| Compound | Symmetry | Functional | Mean distance from Li to its 3 nearest neighbours [Å] |
|---|---|---|---|
| Ba4Li3AgP4 | Imm2 | DFT-HSE06 | 2.590 |